Calculated properties

Crystal & Space group & Method & Remark & Result \\
\hline
Al1 Si3 Y2 & No. 69 & r2SCAN & - & unit cell volume 941.8 Å³; number of atoms in the cell 48 \\
ordered PbS$_{0.25}$Te$_{0.75}$ & No. 166 & PBEsol & - & unit cell volume (hexagonal axes) 1503 Å³; number of atoms in the cell 48 \\
Al1 Pd5 & No. 123 & PET-OMat-S (machine-learned potential) & - & unit-cell volume (6 atoms) 90.16 Å³ \\
Hg2 Pd1 Y3 & No. 164 & r²SCAN+SOC & - & unit-cell volume (6 atoms) 143.2 Å³ \\
Ba1 Na1 Nb1 O6 Zr1 & No. 216 & MACE-MPA-0 (machine-learned potential) & - & unit cell volume (40 atoms) 569.7 Å³; volume per atom 14.24 Å³ \\
N2 Ta1 V1 & No. 25 & revPBE & - & unit cell volume 39.97 Å³; number of atoms in the cell 4 \\
Fe1 Na1 Se2 & No. 26 & r2SCAN & - & cell volume (Z = 2) 214.2 Å³; volume per atom 26.77 Å³ \\
ordered In$_{0.5}$Al$_{0.5}$P$_{0.5}$Sb$_{0.375}$As$_{0.125}$ & No. 160 & r2SCAN & - & volume of the unit cell (hexagonal axes, 48 atoms) 1279 Å³; volume per atom 26.64 Å³ \\
ordered Hf$_{0.5}$Ti$_{0.5}$FeIrGa & No. 115 & PET-OMat-S (machine-learned potential) & - & unit cell volume 113.4 Å³; number of atoms in the cell 8 \\
Cu1 Si3 Sr1 & No. 107 & r2SCAN & - & unit cell volume 179.2 Å³; number of formula units Z 2; volume per atom 17.92 Å³ \\
InZr3N2 & P-6m2 & r2SCAN & - & unit cell volume (6 atoms) 93.78 Å³ \\
Pb3HgSTe3 & P3m1 & PBE & - & conventional cell volume (Z = 1) 317.6 Å³ \\
F8 Sc2 Sn1 & No. 129 & r²SCAN+rVV10 & - & unit cell volume 378.6 Å³; number of atoms in the cell 22 \\
Sb16Te3 & R-3m & r²SCAN+D4 & - & unit cell volume (hexagonal axes) 1784 Å³; number of formula units Z 3 \\
Cd1 Ga1 Sr1 Zn2 & No. 107 & PBEsol & - & volume of the unit cell (Z = 2) 212.5 Å³; volume per atom 21.25 Å³ \\
Ni1 Ti3 & No. 63 & PBEsol & - & unit cell volume (16 atoms) 237.2 Å³ \\
HfZrN2 & P-6m2 & MACE-MPA-0 (machine-learned potential) & - & volume of the conventional unit cell 47.83 Å³; number of atoms in the cell 4 \\
nickel disilicide & No. 225 & LDA & - & unit cell volume (Z = 4) 152.1 Å³; volume per atom 12.67 Å³ \\
Pb2ZrTiO6 & I4mm & HSE06 & - & unit cell volume 272.0 Å³; number of atoms in the cell 20; volume per atom 13.60 Å³ \\
pyrite-type ruthenium disulfide & - & PET-OMat-S (machine-learned potential) & - & cell volume V 180.4 Å³; number of formula units Z 4; volume per atom 15.03 Å³ \\
C1 Zr9 & No. 194 & r2SCAN & - & conventional cell volume (Z = 4) 866.8 Å³ \\
hcp Cu & P63/mmc & LDA & - & volume of the conventional unit cell 21.96 Å³; number of atoms in the cell 2 \\
VOS & Pmn21 & MACE-MPA-0 (machine-learned potential) & doubtful: it relaxed to a cell whose proportions differ from the given one's by over 8% & unit cell volume (6 atoms) 91.52 Å³ \\
Ba5 O10 Ta2 & No. 36 & r2SCAN & - & unit cell volume (68 atoms) 1168 Å³; volume per atom 17.17 Å³ \\